Gd₂N in No. 166 | PBEsol (remark: another spin order may be lower) | net moment per formula unit 14.86 μB